Computed values

Crystal; Space group; System; Method; Remark; Result
Ba3Y2O6; I4/mmm; N on O's site, site 4e at 0 0 0.3; r2SCAN with HSE06 band edges; further charges may be stable; PL band width W(300 K) for electron capture by the 0 state 0.57 eV
xenotime TbPO4; -; O vacancy; r2SCAN with HSE06 band edges; further charges may be stable; PL band width W(300 K) for electron capture by the +2 state 0.98 eV
InP; -; B replacing P; DD-RSH-CAM; further charges may be stable; free-to-bound emission linewidth at 300 K (hole capture in charge state -2) 0.25 eV
GaN; -; Ca replacing Ga; HSE06 hybrid DFT; further charges may be stable; PL band width W(300 K) for electron capture by the 0 state 0.46 eV